First-principles data

[PET-MAD-S 1.6+D3(BJ) (machine-learned potential)] trigonal Sn₃TiS₃Se₅ in #156: lowest optical phonon at the zone centre (negative if imaginary) = 16.35 cm⁻¹
[PBEsol] GaAl3P3Sb in Amm2: lowest optical phonon at the zone centre (negative if imaginary) = 49.81 cm⁻¹
[PET-OMAD-S (machine-learned potential)] monoclinic MoBa₃Se₆ in #12: lowest optical phonon at the zone centre (negative if imaginary) = -124.6 cm⁻¹
[PET-OMat-S (machine-learned potential)] MgPtPd2 in P4/mmm, -1% biaxial strain in the (001) plane: lowest optical phonon at the zone centre (negative if imaginary) = 119.2 cm⁻¹
[MACE-MPA-0 (machine-learned potential)] tetragonal ZnFe₂CrN in #123: lowest optical phonon at the zone centre (negative if imaginary) = 109.0 cm⁻¹
[PBEsol] cubic Laves phase Cr₂Nb, ε_biax = +1.5% in the (001) plane, all other strains zero: lowest optical phonon at the zone centre (negative if imaginary) = 184.0 cm⁻¹
[PBEsol] trigonal CdLiAgO₂ in #156: lowest optical phonon at the zone centre (negative if imaginary) = 51.95 cm⁻¹
[PET-OMAD-S+D3(BJ) (machine-learned potential)] triclinic C₁₃H₁₆Ru in #2, pressurized to 8 GPa: lowest optical phonon at the zone centre (negative if imaginary) = 79.63 cm⁻¹
[PBEsol] rhombohedral In₅N₃P₂ in #166: lowest optical phonon at the zone centre (negative if imaginary) = 60.46 cm⁻¹
[PET-OMAD-S (machine-learned potential)] orthorhombic GaIn₃N₂As₂ in #38: lowest optical phonon at the zone centre (negative if imaginary) = 47.79 cm⁻¹
[HSE06+D3(BJ)] Sn3SeS5 in R3: lowest optical phonon at the zone centre (negative if imaginary) = 72.78 cm⁻¹
[PBEsol] Na3InI2Cl4 in P-1, +2% biaxial strain in the (001) plane: lowest optical phonon at the zone centre (negative if imaginary) = 24.78 cm⁻¹
[r2SCAN] C54 titanium disilicide, ε_[100] = -1.2%, uniaxial: lowest optical phonon at the zone centre (negative if imaginary) = 197.6 cm⁻¹
[HSE06] monoclinic TiCrNaS₄ in #8, pressurized to 5 GPa: lowest optical phonon at the zone centre (negative if imaginary) = 90.25 cm⁻¹
[r2SCAN] hexagonal CdPbSSe in #186, using the HgCdSSe cell parameters: lowest optical phonon at the zone centre (negative if imaginary) = -36.96 cm⁻¹
[MACE-MPA-0 (machine-learned potential)] cubic CoMn in #221, biaxial ε_∥ = +1.2%, (110) plane: lowest optical phonon at the zone centre (negative if imaginary) = 202.7 cm⁻¹
[PBEsol] tetragonal YAsTe in #129, pressurized to 3 GPa: lowest optical phonon at the zone centre (negative if imaginary) = 50.95 cm⁻¹
[r2SCAN] tetragonal strontium orthoplumbate in #139: lowest optical phonon at the zone centre (negative if imaginary) = -39.95 cm⁻¹, mean electronic relative permittivity = 4.230, long-wavelength refractive index (mean over directions) = 2.057, birefringence (extraordinary less ordinary index) = -0.004
[PET-OMAD-S (machine-learned potential)] monoclinic Ga₂InBAs₃P in #8: lowest optical phonon at the zone centre (negative if imaginary) = 44.12 cm⁻¹
[LDA] rhombohedral ZrSnCl₆ in #148: lowest optical phonon at the zone centre (negative if imaginary) = 55.85 cm⁻¹
[PBEsol] tetragonal VTlK₂Se₄ in #121: lowest optical phonon at the zone centre (negative if imaginary) = 42.67 cm⁻¹
[r2SCAN] BaSrMgB2S6 in Cm, +2% biaxial strain in the (100) plane, other dimensions held: lowest optical phonon at the zone centre (negative if imaginary) = -54.60 cm⁻¹, mean electronic relative permittivity = 4.568, long-wavelength refractive index (mean over directions) = 2.137
[r2SCAN] monoclinic Si₄Ge₃Sn in #8, biaxial ε_∥ = -3%, (001) plane: lowest optical phonon at the zone centre (negative if imaginary) = 14.57 cm⁻¹
[PBEsol] La6Te4SO in C2/m, at 2 GPa: lowest optical phonon at the zone centre (negative if imaginary) = 51.58 cm⁻¹